Computed values

| Compound | Symmetry | Case | measured | Functional | Remark | Result |
|---|---|---|---|---|---|---|
| m-HfO2 | - | Ba_Hf | - | PBE0 | - | metastable double acceptor level (-/2-) above Ev 1.89 eV |
| 15R-ZnS | No. 160 | V_Zn, Wyckoff site 3a, x = 0, y = 0, z = 0 | - | r²SCAN with HSE06 band edges | further charges may be stable | double acceptor level (-/2-) above Ev 1.33 eV; double acceptor level (-/2-) below Ec 2.09 eV |
| LiBiO2 | No. 31 | - | - | HSEsol | - | calculated smallest direct band-gap energy Eg,dir 2.08 eV; calculated density 7.24 g cm⁻³; energy relative to the most stable decomposition products 54 meV per atom |
| Ga7Al3 | No. 2 | - | - | r2SCAN meta-GGA | metallic, and in good metals electrons carry most of the heat | B/G 3.46; longitudinal speed of sound 4.08 km/s; vt 1.86 km/s; average sound velocity 2.10 km/s; characteristic Debye temperature Θ 240 K; theoretical minimum κL 0.64 W/(m·K) |
| Gd2ZnAs2O | No. 166 | - | - | LAK | - | largest atomic magnetic moment 7.02 μ_B; saturation magnetization 0.00 T; energy by which FM order is favored over the best competing order -7 meV per magnetic atom |
| Y2PtSi3 | No. 191 | Ti_Y (next to 12 Si), 1 out of 8 | - | PET-MAD-S 1.6 (machine-learned potential) | - | substitution energy 2.03 eV |
| NaZnHP2O7 | P-1 | - | - | r2SCAN meta-GGA | - | E_form -2.15 eV atom⁻¹ |
| Ba4GeP | No. 141 | - | - | r2SCAN meta-GGA | - | saturation magnetization 0.048 T; DOS spin polarization at EF 84 % |
| BaF2 | No. 129 | under uniaxial strain of -1.5% in the [110] direction, other dimensions fixed | unstrained BaF2 (Fm-3m): refractive index 1.46 (infrared optical material) | HSE06+BSE | - | binding energy of the lowest zero-momentum exciton 1.115 eV; energy of the first bright exciton 7.359 eV; 589 nm refractive index with excitonic contributions included 1.663 |
| Rh6Zn5Si | Immm | - | - | r2SCAN meta-GGA | - | average QTAIM atomic volume of Rh 15.9 Å³; average QTAIM atomic volume of Zn 10.3 Å³; average QTAIM atomic volume of Si 9.9 Å³ |
| Na2Ca3Si3O10 | No. 15 | at T = 600 K | - | r2SCAN meta-GGA | - | median heat-carrier MFP 14 nm; median group velocity of heat-carrying phonons 3.8 km/s; median phonon lifetime (heat-carrying modes) 3.5 ps |
| Ti2Rh2In3 | No. 166 | - | - | r2SCAN meta-GGA | - | shortest Ti–Rh distance 2.62 Å; shortest Ti–In distance 2.82 Å; shortest Rh–In distance 2.85 Å |
| Cmcm YGe3(010) on Fm-3m LiH(100) | - | - | - | r²SCAN+rVV10 with HSE06 band edges | this method failed a lab check: a barrier's change between two metals on one substrate | barrier height ΦBn 0.50 eV; barrier height ΦBp 3.46 eV |
| Ba4SrAg2 | No. 11 | - | - | r2SCAN meta-GGA | - | ρλ along the worst axis 83.2 ×10⁻¹⁶ Ω m²; spin polarization P of the electric current 4 % |
| BaNd2ZnO5 | No. 140 | at T = 600 K | - | r2SCAN meta-GGA | - | median heat-carrier MFP 8.0 nm; median group velocity of heat-carrying phonons 2.6 km/s; median phonon lifetime (heat-carrying modes) 3.0 ps |
| RaSrCuO3 | C2/m | - | - | r2SCAN meta-GGA | - | separation of the two highest valence bands in the VBM spin channel 0.00 eV |